Simulation summary

Task: estimate the r2SCAN meta-GGA result for Nb2InB (space group P63/mmc).
Answer: mean Bader effective charge QB of Nb 1.10 e, mean Bader effective charge QB of In -0.55 e and mean Bader effective charge QB of B -1.66 e

Q: What does ωB97X give for In₂Al₄PSb₅ (space group Cm, no. 8) (-2.4% biaxial strain in the (001) plane)?
A: The calculated lowest direct band-gap energy E_dir is 5.314 eV.

Q: What does r2SCAN+rVV10 give for a GeH/BiTeBr heterobilayer (remark: unreliable, as it has next to no gap)?
A: The interlayer adhesion energy is 7.11 meV Å⁻² and the vdW gap width is 2.638 Å.

Q: What does r2SCAN+rVV10 give for rhombohedral PdCoO₂(0001) on cubic Sc₃InN(111), lattice match 4?
A: The work of separation is 5.61 J m-2, the shortest film–substrate distance is 1.91 Å and the interfacial contact potential is 3.89 eV.

Task: estimate the r2SCAN with spin–orbit coupling result for Ag2Ga2Te3Se (space group C2) (remark: The undoped crystal's own electrons and holes change the coefficient by 10 μV/K or more up to 10¹⁸ per cm³ at 900 K, and the second set's often at heavier doping and lower temperature too. Those values hang on the gap, and on giving electrons and holes the same relaxation time. r2SCAN usually makes a gap too narrow. HSE06 gives these bands a gap of 1.11 eV).
Answer: ni(600 K) 1.3e+16 per cm³ and ni(900 K) 2.5e+17 per cm³

Q: What does r2SCAN meta-GGA give for RbNdO2 (space group R-3m)?
A: The √⟨u²⟩ per Cartesian component for Rb at 298 K is 0.116 Å, the √⟨u²⟩ per Cartesian component for Nd at 298 K is 0.073 Å and the √⟨u²⟩ per Cartesian component for O at 298 K is 0.088 Å.

Q: What does r2SCAN with spin–orbit coupling give for holes in BaLa₂O₄ (space group Cmcm, no. 63)?
A: The peak thermoelectric power factor per relaxation time at 300 K is 26 ×10¹⁰ W/(m K² s), the peak thermoelectric power factor per relaxation time at 600 K is 37 ×10¹⁰ W/(m K² s) and the peak thermoelectric power factor per relaxation time at 900 K is 37 ×10¹⁰ W/(m K² s).

Experimentally, MgWO4 (P2/c) has a formation enthalpy of -345.2 kcal/mol, or -2.495 eV/atom (298 K).
Q: What does DFT-LDA give for wolframite-type MgWO₄?
A: The E_f is -2.80 eV per atom.

Q: What does r2SCAN with spin–orbit coupling give for LiBaClF₂ (space group Cmcm, no. 63)?
A: The spin-orbit-induced spin splitting in the valence band is 0.00 meV, the valence-band spin-splitting coefficient α is 0.00 eV Å, the conduction-band spin splitting is 0.00 meV and the conduction band spin splitting parameter αc is 0.00 eV Å.

Q: What does r2SCAN meta-GGA give for xenotime YPO₄ (space group I4₁/amd, no. 141)?
A: The magnitude of e²qQ/h at the O site is 5.57 MHz and the O NQR frequency ν_NQR (highest line) is 1.66 MHz.

Q: What does r2SCAN meta-GGA give for Sc₄PdPt₂Au (space group R3̄m, no. 166)?
A: The interband contribution to ε2 at 0.5 eV is 81, the interband contribution to ε2 at 0.75 eV is 26, the interband contribution to ε2 at 1 eV is 13, the interband contribution to ε2 at 1.25 eV is 7.3, the interband contribution to ε2 at 1.5 eV is 6.5 and the interband contribution to ε2 at 2 eV is 5.5.

Q: What does r2SCAN meta-GGA give for Sr₂Rh₃Ir (space group R3̄m, no. 166)?
A: The interband contribution to ε2 at 0.5 eV is 61, the interband contribution to ε2 at 0.75 eV is 52, the interband contribution to ε2 at 1 eV is 53, the interband contribution to ε2 at 1.25 eV is 47, the interband contribution to ε2 at 1.5 eV is 42 and the interband contribution to ε2 at 2 eV is 21.

Q: What does r2SCAN+rVV10 give for Ba₆AsSe₂Cl₃ (space group C2/m, no. 12)?
A: The mean Bader effective charge QB of Ba is 1.30 e, the mean Bader effective charge QB of As is -1.94 e, the mean Bader effective charge QB of Se is -1.52 e and the mean Bader effective charge QB of Cl is -0.94 e.

Task: estimate the HSE06 with spin–orbit coupling result for Hf₃Pd₄As₄ (space group Pm, no. 6).
Answer: intrinsic Seebeck coefficient along the direction of highest electrical conductivity at 300 K -16 μV/K, intrinsic Seebeck coefficient along the direction of highest electrical conductivity at 600 K -10 μV/K, intrinsic Seebeck coefficient along the direction of highest electrical conductivity at 900 K 3 μV/K, zero-doping Seebeck coefficient at 300 K in the second most conductive principal direction -5 μV/K, zero-doping Seebeck coefficient at 600 K in the second most conductive principal direction -1 μV/K and zero-doping Seebeck coefficient at 900 K in the second most conductive principal direction -3 μV/K

Task: estimate the HSE06 hybrid DFT result for NpBr₄ (space group I4₁/amd, no. 141) (+2.25% biaxial strain in the (100) plane).
Answer: total magnetic moment per atom 0.60 μB per atom

Q: What does r2SCAN+rVV10 give for K₄PH (space group C2/c, no. 15)?
A: The E_above_hull is 56 meV atom⁻¹, the cohesive energy is 1.88 eV per atom and the crystal density is 1.50 g cm⁻³.

Q: What does DFT (PBEsol) give for TaFeIrNi (space group Pmmm, no. 47)?
A: The crystal density is 15.57 g cm⁻³, the mean NN distance is 2.623 Å, the lattice constant a is 3.693 Å, the b lattice parameter is 3.726 Å, the length of lattice vector c is 3.780 Å and the Fe-site bond length averaged over the 12 nearest neighbours is 2.640 Å.

Q: What does HSEsol give for NbAgCo₄ (space group F4̄3m, no. 216) (remark: doubtful)?
A: The average volume per atom is 12.9 A^3/atom.

Q: What does r2SCAN+U+rVV10 give for Cd₃VCl₈ (space group R3̄m, no. 166)?
A: The first-neighbor distance r(V–Cl) is 2.52 Å and the first-neighbor distance r(Cd–Cl) is 2.62 Å.

Q: What does r2SCAN meta-GGA give for SrCaNi₂H₆ (space group Fm3̄m, no. 225)?
A: The average volume per atom is 9.2 A^3/atom.

Task: estimate the r2SCAN meta-GGA result for Pd₈ZnSe₂ (space group Cm, no. 8).
Answer: ρλ along the worst axis 28.0 ×10⁻¹⁶ Ω m²

Task: estimate the r2SCAN+rVV10 with HSE06 band edges result for tetragonal AlInP₂(100) [zincblende (110)]/antifluorite Mg₂Si(111).
Answer: hole barrier from AlInP₂ into Mg₂Si -0.683 eV and electron barrier from Mg₂Si into AlInP₂ 0.966 eV

Task: estimate the HSE06 hybrid DFT result for Y3Pd3Ag2 (space group P63/mcm) (remark: doubtful: it includes the strain energy of another functional's geometry).
Answer: E_f -0.71 eV per atom

Q: What does HSE06 with spin–orbit coupling give for free carriers (electrons) in TiSb₂ (space group I4/mcm, no. 140)?
A: The Seebeck coefficient at 300 K and a carrier concentration of 1e+18 cm⁻³ is -18 μV/K, the Seebeck coefficient at 300 K and a carrier concentration of 1e+19 cm⁻³ is -19 μV/K, the Seebeck coefficient at 300 K and a carrier concentration of 1e+20 cm⁻³ is -19 μV/K and the Seebeck coefficient at 300 K and a carrier concentration of 1e+21 cm⁻³ is -20 μV/K.